Calculated properties

When orthorhombic intermetallic Ti2Ga3 in Cmcm is calculated with GGA-PBEsol, the volume of the unit cell (Z = 4) is 310.4 Å³.
When CuAl2Br8 in C2/m is calculated with r2SCAN+rVV10, the cell volume V is 666.8 Å³ and the number of formula units Z is 2.
We ran GGA-PBE on body-centered cubic Ag and found that its unit cell volume is 36.04 Å³, its number of atoms in the cell is 2 and its volume per atom is 18.02 Å³.
When orthorhombic barium lanthanum sulfide (Ba2La2S5) in Ima2 is calculated with PET-OMAD-S (machine-learned potential), the volume of the conventional unit cell (36 atoms) is 1154 Å³.
When rhombohedral thallium aluminum oxide (TlAlO2) in R32 is calculated with r²SCAN, the cell volume V (hexagonal axes, Z = 6) is 356.4 Å³.
When orthorhombic intermetallic Ca2PdGa3 in Fmmm is calculated with r²SCAN, the cell volume V is 1013 Å³, the number of atoms in the cell is 48 and the volume per atom is 21.11 Å³.
When Al3PAs2 in P3m1 is calculated with GGA-PBEsol, the cell volume (Z = 1) is 132.4 Å³.
We ran r2SCAN+U on triclinic lithium iron fluoride (Li5Fe3F12) in P1 and found that its unit-cell volume (Z = 1) is 207.0 Å³ and its volume per atom is 10.35 Å³.